DFT results

Compound  Space group  Case  Theory  Remark  Result
α-Tl2Te2O5  -  -  a fit to the RPA's screening (on r2SCAN's bands)  -  inverse range of the dielectric screening 1.26 Å⁻¹
RhPdSn  Pnma  -  DFT-r2SCAN  -  crystallographic density D_x 11.19 g/cm³; energy relative to competing phases -6 meV atom⁻¹; E_coh 4.73 eV per atom; electronic DOS g(E_F) 0.58 per eV per atom
Lu2Ti2O7  P21  -  DFT-r2SCAN  -  per-atom electron population of the occupied O(2p) states 4.9; occupied O 2p band center relative to the valence band maximum -2.18 eV
Ba2NbSbO6  Pmmn  -  DFT-r2SCAN  has imaginary modes  high-frequency dielectric constant 4.75; optical index n 2.18; refractive index anisotropy (Δn) 0.237; sub-bandgap reflectance 0.138; electronic contribution to the polarizability 21.5 Å³ per formula unit; highest infrared-active longitudinal optical mode frequency 809 cm-1
Zr3MnO  Pm-3m  -  DFT-PBEsol  -  density of states N(E) averaged over approximately E_F ± 0.2 eV 0.854 states/eV per atom; spin polarization P close to the Fermi level -18.17 %; highest spin magnetic moment among all atomic sites 3.394 μ_B
hexagonal BaNiO3(10-10)/rhombohedral La4Ti3O12(0001) heterointerface  -  -  r2SCAN+rVV10 with HSE06 band edges  -  barrier height for holes going from the film to the substrate -0.260 eV; barrier height for electrons going from the substrate to the film -1.56 eV
YbGa2Al2  I4/mmm  -  DFT-r2SCAN  -  single-crystal elastic constant C11 124 GPa; single-crystal elastic constant C12 31.0 GPa; single-crystal elastic constant C13 45.5 GPa; single-crystal elastic constant C33 151 GPa; single-crystal elastic constant C44 39.2 GPa; single-crystal elastic constant C66 38.6 GPa
Cu2InAlS4  I-4  Cu vacancy, site 2c at 0 0.5 0.25  r2SCAN with HSE06 band edges  -  acceptor ionization energy (0/−) 0.14 eV; acceptor level (0/−) below E_c 1.92 eV
Y6MgNi2  Immm  -  DFT-r2SCAN  -  worst-axis resistivity scaling figure of merit ρ_0 × λ 34.1 ×10⁻¹⁶ Ω m²
CrIr2Zn2  I4/mmm  -  DFT-r2SCAN  -  total DOS at the Fermi energy calculated with SOC 0.31 per eV per atom; atomisation energy per atom including spin-orbit effects 4.07 eV per atom
Pd2In3  P-3m1  (0001) surface, ending in In over Pd  DFT-r2SCAN  -  half the trace of the surface stress tensor (tensile positive) 1.4 N/m
CClN  Pmmn  at 3 GPa  HSE06+BSE  -  lowest direct exciton binding energy 2.918 eV; photon energy of the first optically allowed exciton resonance 5.256 eV; real part of the complex refractive index at 589 nm with excitonic effects 1.831
Zr3RhGa3Ge2  P-62m  -  DFT-r2SCAN  -  main component V_zz of the EFG tensor at Ga -7.64 ×10²¹ V/m²; electric field gradient asymmetry η at the gallium nucleus 0.16; modulus of the gallium nuclear quadrupole coupling e²Qq/h 31.6 MHz; highest Ga NQR frequency 15.9 MHz; main component V_zz of the EFG tensor at Ge -9.46 ×10²¹ V/m²; electric field gradient asymmetry η at the germanium nucleus 0.00
Ti3V2P3  P63/mcm  -  DFT-r2SCAN  -  Drude plasma energy ħΩ_p 2.52 eV; root mean square (RMS) electron velocity on the Fermi surface 2.16 ×10⁵ m/s; ρ_0λ product 19.5 ×10⁻¹⁶ Ω m²; minimum unscreened plasma frequency 2.14 eV; maximum plasma frequency 3.16 eV; resistivity–mean free path product along the best axis 13.1 ×10⁻¹⁶ Ω m²
BaAgBiTe3  P21/m  -  HSE06 with spin–orbit coupling  -  thermoelectric power of the undoped crystal along its lowest-resistivity direction at 300 K -471 μV/K; thermoelectric power of the undoped crystal along its lowest-resistivity direction at 600 K -251 μV/K; thermoelectric power of the undoped crystal along its lowest-resistivity direction at 900 K -178 μV/K; S (undoped, second-best conducting axis, 300 K) -768 μV/K; S (undoped, second-best conducting axis, 600 K) -454 μV/K; S (undoped, second-best conducting axis, 900 K) -330 μV/K
ilmenite-type NiMnO3  -  -  HSE06, on the structure from r2SCAN+U, of the electrons alone, at long wavelengths  -  refractive index from the HSE06 hybrid functional 2.543; Δn (HSE06) 0.151